[r2SCAN meta-GGA] WMoSi4 (space group P4/mmm): unit cell volume = 80.34 Å³, number of atoms in the cell = 6